At the r²SCAN+rVV10 level, tetragonal SnF₄(001) covered by monoclinic Co₂Al₉(001) (remark: this method failed a lab check: work of separation) shows an ideal work of separation of 2.37 J m-2.
According to r²SCAN+rVV10, C2/m TiO(20-1) on Pbcn CaB2O4(101) (remark: this method failed a lab check: work of separation) has an ideal work of separation of 1.31 J m-2.
At the r²SCAN+rVV10 level, R-3m RbErO2(0001) on I41/amd ScVO4(100) shows an ideal work of separation of 0.519 J m-2, a minimum interfacial distance of 2.98 Å and an interface dipole barrier of -3.46 eV.
According to r²SCAN+rVV10, rhombohedral NaYS₂(101̄4) covered by cubic LiBr(100) has an ideal work of separation of 0.773 J m-2, a minimum interfacial distance of 2.52 Å and an interface dipole barrier of 0.315 eV.
According to r²SCAN+rVV10, cubic Mg₂Ge(110) covered by chalcopyrite AgGaTe₂(101) has an ideal work of separation of 0.848 J m-2, a minimum interfacial distance of 2.61 Å and an interface dipole barrier of 0.501 eV.
According to r²SCAN+rVV10, Ir(111) on Na2O(111) (antifluorite structure) (remark: this method failed a lab check: a work of adhesion's change between two substrates) has an ideal work of separation of 0.760 J m-2, a work of adhesion (capped at twice the metal surface energy) of 0.760 J m-2 and an angle of contact of 138 degrees.
According to r²SCAN+rVV10, cubic SrMg(100) covered by orthorhombic V₃B₄(001) has an ideal work of separation of 2.52 J m-2, a minimum interfacial distance of 2.50 Å and a work function of V₃B₄ minus that of SrMg of 0.719 eV.
At the r²SCAN+rVV10 level, rhombohedral CdCN₂(011̄2) covered by monoclinic Ba₃As₁₄(010) shows an ideal work of separation of 0.44 J m-2, a minimum interfacial distance of 2.63 Å and an interface dipole barrier of 0.60 eV.
According to r²SCAN+rVV10, P63/mmc Cr2AlC(0001) on Fm-3m Cu(111) has an ideal work of separation of 4.17 J m-2, a minimum interfacial distance of 2.37 Å and a work function of Cr₂AlC minus that of Cu of -0.22 eV.
According to r²SCAN+rVV10, NaCl-type HgPo(100) covered by face-centered cubic Al(100), coincidence cell 2 has an ideal work of separation of 1.17 J m-2, a minimum interfacial distance of 2.78 Å and a work function of Al minus that of HgPo of -0.460 eV.
At the r²SCAN+rVV10 level, Fm-3m VN(100) on Fm-3m Cs2TeCl6(100) (remark: this method failed a lab check: work of separation) shows an ideal work of separation of 0.227 J m-2.
According to r²SCAN+rVV10, β-BaO₂H₂(001) covered by orthorhombic Ni₂Si(100) (remark: this method failed a lab check: work of separation) has an ideal work of separation of 1.38 J m-2.
At the r²SCAN+rVV10 level, trigonal SrZn₂P₂(101̄1) covered by cubic ScPd₃(100) (remark: this method failed a lab check: work of separation) shows an ideal work of separation of 1.77 J m-2.
According to r²SCAN+rVV10, orthorhombic GeS(100) covered by cubic SrHg(111) (remark: this method failed a lab check: work of separation) has an ideal work of separation of 0.97 J m-2.
At the r²SCAN+rVV10 level, P4/nmm Ba2OTe(001) on Fm-3m YN(100), fit 2 shows an ideal work of separation of 0.438 J m-2, a minimum interfacial distance of 3.13 Å and an interface dipole barrier of -0.332 eV.
At the r²SCAN+rVV10 level, P63/mmc Ru(10-10) on Pm-3m BaNbO3(100) shows an ideal work of separation of 3.03 J m-2, a minimum interfacial distance of 2.13 Å and a work function of Ru minus that of BaNbO₃ of 2.31 eV.